First-principles data

PBEsol+DMFT run on 1T-vanadium(IV) telluride [P3̄m1], -1.5% biaxial strain parallel to (0001) finished: maximum long-time d-shell magnetic moment in the paramagnetic phase = 0.879 μ_B, largest unscreened (instantaneous) d-shell local moment = 2.102 μ_B, quasiparticle mass enhancement = 1.822
PBEsol+DMFT run on iron aluminum germanide Fe₂AlGe [P4/mmm], point defect Ru_Fe, 1/16 substitution (remark: doubtful: the result may owe much to the strain of another method's geometry) finished: maximum long-time d-shell magnetic moment in the paramagnetic phase = 0.379 μ_B, largest unscreened (instantaneous) d-shell local moment = 1.689 μ_B
PBEsol+DMFT run on Zr₄HfTaMo₂C₈ [C2/m] finished: maximum long-time d-shell magnetic moment in the paramagnetic phase = 0.148 μ_B, largest unscreened (instantaneous) d-shell local moment = 1.744 μ_B, quasiparticle mass enhancement = 1.065
PBEsol+DMFT run on Co-Pt-Ni compound Co₄Pt₃Ni [Immm] finished: maximum long-time d-shell magnetic moment in the paramagnetic phase = 1.297 μ_B, largest unscreened (instantaneous) d-shell local moment = 1.803 μ_B, quasiparticle mass enhancement = 2.803
PBEsol+DMFT run on Rh-Co-Ni compound RhCo₂Ni₈ [C2/m] finished: maximum long-time d-shell magnetic moment in the paramagnetic phase = 1.186 μ_B, largest unscreened (instantaneous) d-shell local moment = 1.728 μ_B, quasiparticle mass enhancement = 2.372
PBEsol+DMFT run on zirconium niobium nitride Zr₃NbN [Pm3̄m] finished: maximum long-time d-shell magnetic moment in the paramagnetic phase = 0.140 μ_B, largest unscreened (instantaneous) d-shell local moment = 1.797 μ_B, quasiparticle mass enhancement = 1.064
PBEsol+DMFT run on vanadium palladium selenide VPd₃Se₄ [P4̄3m], cell parameters taken from VNi₃Se₄ finished: maximum long-time d-shell magnetic moment in the paramagnetic phase = 0.306 μ_B, largest unscreened (instantaneous) d-shell local moment = 1.875 μ_B, quasiparticle mass enhancement = 1.122
PBEsol+DMFT run on Sc3Ag3CrSe8 [R-3m] finished: maximum long-time d-shell magnetic moment in the paramagnetic phase = 3.288 μ_B, largest unscreened (instantaneous) d-shell local moment = 3.493 μ_B